Crystal	Space group	Functional	Curie–Weiss temperature [K]	measured
defect chalcopyrite Ga$_2$MnS$_4$	-	r2SCAN	-37	Ga2MnS4 (alpha, monoclinic, C2/c): Curie-Weiss temperature = -50 K
CeHg2Co3F12	C2/m	r2SCAN+U	-75	-